First-principles data

Formula & Symmetry & Functional & Result \\
\hline
trigonal Ca$_{2}$AgAu$_{6}$ & P-3m1 & r²SCAN & unit cell volume (9 atoms) 187.1 Å³; volume per atom 20.79 Å³ \\
sinoite (Si$_{2}$N$_{2}$O) & - & r²SCAN & unit cell volume (20 atoms) 237.4 Å³ \\